At the r2SCAN+SOC level, IrCu₅ (R32, rhombohedral) shows a unit cell volume (hexagonal axes, 18 atoms) of 217.5 Å³.
At the PBEsol level, AuPt (Pmmn, orthorhombic) shows a volume of the conventional unit cell of 63.83 Å³, a number of atoms in the cell of 4 and a volume per atom of 15.96 Å³.
According to PBE, Ag₅BiS₄Cl₂ (Amm2, orthorhombic) has a volume of the unit cell (Z = 2) of 585.2 Å³.
At the r2SCAN-L level, BeZnS₂ (R3m, rhombohedral) shows a conventional cell volume (hexagonal axes, 12 atoms) of 203.5 Å³ and a volume per atom of 16.96 Å³.